Calculated properties

orthorhombic Au1 Bi1 La1 Sb1 [Pmm2] was studied in vdW-DF-C09 (remark: doubtful: it includes the strain energy of another functional's geometry), where its formation energy from the elements equals -0.7 eV atom⁻¹.
monoclinic Ag1 Cu1 Te3 Zr1 [C2/m] was studied in r2SCAN+rVV10, where its formation energy from the elements equals -0.6 eV atom⁻¹.
Within r2SCAN+rVV10, rhombohedral Np1 Rb3 S8 U3 [R-3m] is found to have a formation energy from the elements of -1.8 eV atom⁻¹.
monoclinic P2 Se7 W1 [C2] was studied in r2SCAN+rVV10, where its formation energy from the elements equals -0.2 eV atom⁻¹.